Simulation summary

DFT-r2SCAN gives Pd2Cu13 (space group P-1) a computed E_g of 0.00 eV.
GLLB-SC gives Zn3CdTe4 (space group Amm2) a computed E_g of 1.68 eV.
r2SCAN+SOC gives BaZn (space group P63/mmc) a computed E_g of 0.00 eV.
GW (G0W0 from r2SCAN) gives the (100) surface of In3P2As (space group C2) (6.3 Å film) a computed E_g of 1.66 eV.
r2SCAN+SOC predicts that Pd3S (space group Cmcm) has a computed E_g of 0.00 eV.
DFT-r2SCAN gives BaAl₂ZrO₆ (space group P3̄m1) a computed E_g of 2.61 eV.
HSEsol predicts that the (112̄0) face of KCrOsO₆ (space group P312) (film thickness 7.6 Å) (remark: not the ground state) has a computed E_g of 0.90 eV.
LDA (VWN) predicts that ordered Nb₃Te₀.₅S₀.₅ (space group Pm3̄) ((1,1) superlattice) has a computed E_g of 0.00 eV.
DFT-r2SCAN gives CdAsP (space group I2₁2₁2₁) a computed E_g of 0.83 eV.
DFT-HSE06 gives ordered ScHf₁.₅Ti₀.₅N₃ (space group C2/m) a computed E_g of 0.00 eV.
DFT-HSE06 predicts that TlMgInI2Br4 (space group C2) has a computed E_g of 3.20 eV.
DFT-HSE06 gives Rb₂NaAlAs₂ (space group Ibam) a computed E_g of 1.83 eV.
DFT-HSE06 predicts that SiSe2 (space group I-42d) has a computed E_g of 3.29 eV. When SiSe2 (phase not stated) is measured, the band gap is 2.4 eV.
DFT-r2SCAN predicts that Rb₂CuF₄ (space group Cmce) has a computed E_g of 1.68 eV.
DFT-HSE06 gives FrCeCdSe3 (space group Cmcm) a computed E_g of 3.00 eV.
OFR2 gives half-Heusler TiCoAs a computed E_g of 1.39 eV.